Computed values

| crystal | symmetry | system | functional | phonon-limited resistivity at 300 K [μΩ cm] |
|---|---|---|---|---|
| NbMoN2 | Pmm2 | on the lattice of WMoN2 | r2SCAN | 18 |